Calculated properties

Formula & Symmetry & measured & Method & Result \\
\hline
Y2NiGa & #123 & - & DFT (r2SCAN) & energy above the convex hull 87 meV/atom; atomisation energy per atom 4.42 eV atom⁻¹; total DOS at the Fermi energy 0.49 per eV per atom; unrenormalized Sommerfeld coefficient γ0 4.64 mJ/(mol K²); density 6.05 g/cc \\
Co4Al13 & #12 & CoAl3.25 (alloy): density = 4.034 g/cm³ (X-ray) & DFT (r2SCAN) & energy above the convex hull 49 meV/atom; atomisation energy per atom 4.16 eV atom⁻¹; total DOS at the Fermi energy 0.22 per eV per atom; unrenormalized Sommerfeld coefficient γ0 8.8 mJ/(mol K²); density 4.11 g/cc \\
NaRhBi & #129 & - & DFT (r2SCAN) & energy above the convex hull 25 meV/atom; atomisation energy per atom 3.22 eV atom⁻¹; total DOS at the Fermi energy 0.75 per eV per atom; unrenormalized Sommerfeld coefficient γ0 5.28 mJ/(mol K²); density 8.01 g/cc; ΔHf (incl. SOC) -0.255 eV atom⁻¹ \\
Y2Au4Ga3Ge & #115 & - & DFT (r2SCAN) & energy above the convex hull 42 meV/atom; atomisation energy per atom 4.04 eV atom⁻¹; total DOS at the Fermi energy 0.40 per eV per atom; unrenormalized Sommerfeld coefficient γ0 9.3 mJ/(mol K²); density 10.52 g/cc; ΔHf (incl. SOC) -0.638 eV atom⁻¹ \\
Ti3VSe8 & #166 & - & r2SCAN+rVV10 & energy above the convex hull 22 meV/atom; atomisation energy per atom 4.61 eV atom⁻¹; total DOS at the Fermi energy 0.32 per eV per atom; unrenormalized Sommerfeld coefficient γ0 9.2 mJ/(mol K²); density 5.13 g/cc \\
Zr3AuZn3 & #44 & - & DFT (r2SCAN) & energy above the convex hull 69 meV/atom; atomisation energy per atom 3.91 eV atom⁻¹; total DOS at the Fermi energy 0.63 per eV per atom; unrenormalized Sommerfeld coefficient γ0 10.43 mJ/(mol K²); density 8.53 g/cc; ΔHf (incl. SOC) -0.369 eV atom⁻¹ \\
La2MgNi16 & #160 & - & DFT (r2SCAN) & energy above the convex hull 30 meV/atom; atomisation energy per atom 4.57 eV atom⁻¹; total DOS at the Fermi energy 1.03 per eV per atom; unrenormalized Sommerfeld coefficient γ0 46.2 mJ/(mol K²); density 8.36 g/cc \\
Hf3Ti3In2 & #71 & - & DFT (r2SCAN) & energy above the convex hull 62 meV/atom; atomisation energy per atom 4.87 eV atom⁻¹; total DOS at the Fermi energy 0.78 per eV per atom; unrenormalized Sommerfeld coefficient γ0 14.64 mJ/(mol K²); density 9.29 g/cc; ΔHf (incl. SOC) -0.134 eV atom⁻¹ \\